Calculated properties

Q: What does r2SCAN give for BaIr$_{2}$Ga$_{2}$ (No. 139)?
A: The 4p orbital population per Ga atom (occupied states) is 2.3 and the normalized first moment of the occupied Ga 4p projected density of states about E$_{F}$ is -3.02 eV.